We ran r2SCAN+rVV10 with HSE06 band edges on a S-on-Mo antisite defect (S_Mo) in MoSeS in P-3m1, trigonal (growth conditions most conducive to defect formation) (remark: further charges may be stable) and found that its E_f(q = +2, E_F = E_VBM) is 4.35 eV, its E_f(q = +1, E_F = E_VBM) is 4.02 eV, its E_f(q = 0, E_F = E_VBM) is 3.78 eV, its E_f(q = -1, E_F = E_VBM) is 4.49 eV and its E_f(q = -2, E_F = E_VBM) is 5.71 eV.
When Sb on Ga's site in Ga4Sb3As in P-43m (in the growth that favours it most) is calculated with r2SCAN+rVV10 with HSE06 band edges (remark: further charges may be stable), the E_f(q = +2, E_F = E_VBM) is 1.04 eV and the E_f(q = +1, E_F = E_VBM) is 1.21 eV.
When substitutional Mg on the Dy site (Mg_Dy) in TlDySe2 in R-3m, rhombohedral (growth conditions most conducive to defect formation) is calculated with r2SCAN+rVV10 with HSE06 band edges, the E_f(q = 0, E_F = E_VBM) is 0.15 eV and the E_f(q = -1, E_F = E_VBM) is 0.16 eV.
When Cu vacancy in CaCuSb in P63/mmc (in the growth that favours it most) is calculated with r2SCAN with HSE06 band edges (remark: Its formation energy is below zero at every Fermi level, so either the crystal takes up this defect in bulk, or a competing phase that would limit it isn't listed), the E_f(q = 0, E_F = E_VBM) is -0.33 eV and the E_f(q = -1, E_F = E_VBM) is -0.32 eV.
When a Ge-on-B antisite defect (Ge_B) in LiGeBO4 in I-4, tetragonal (growth conditions most conducive to defect formation) is calculated with r2SCAN with HSE06 band edges, the E_f(q = 0, E_F = E_VBM) is 3.01 eV and the E_f(q = -1, E_F = E_VBM) is 7.04 eV.
We ran r2SCAN+rVV10 with HSE06 band edges on Pr on Sn's site in SnPO3F in P21/c (in the growth that favours it most) and found that its E_f(q = +1, E_F = E_VBM) is -0.15 eV, its E_f(q = 0, E_F = E_VBM) is 2.94 eV and its E_f(q = -1, E_F = E_VBM) is 7.19 eV.
We ran r2SCAN+rVV10 with HSE06 band edges on substitutional N on the Sb site (N_Sb) in alpha-Mg3Sb2 (growth conditions most conducive to defect formation) and found that its E_f(q = 0, E_F = E_VBM) is 1.61 eV.
We ran r2SCAN+rVV10 with HSE06 band edges on substitutional F on the Te site (F_Te) in MgCd4Te5 in I-4m2, tetragonal (Wyckoff 4f, x = 0, y = 0.5, z = 0.05, most favourable chemical potentials for this defect) and found that its E_f(q = +1, E_F = E_VBM) is 0.63 eV, its E_f(q = 0, E_F = E_VBM) is 2.39 eV and its E_f(q = -1, E_F = E_VBM) is 3.31 eV.